1. beta-Ni2P2O7: r²SCAN+U Neel temperature 9.4 K, mean field temperature 17 K, Curie Weiss temperature -14 K, magnon bandwidth 6.8 meV, fastest magnon speed 2.0 km/s
2. Y2Br2F (C2/m, #12): r²SCAN+rVV10 volume 26.0 Å³/atom
3. PtGeSe (Pca21, #29), temp. 600 K: r2SCAN meta-GGA lattice thermal conductivity within one 100 nm grain (a) 4.7 W/(m K), lattice thermal conductivity within one 100 nm grain (b) 3.6 W/(m K), lattice thermal conductivity within one 100 nm grain (c) 5.1 W/(m K)
4. cubic EuTiO3: HSE06 hybrid DFT calculated least direct gap 0.62 eV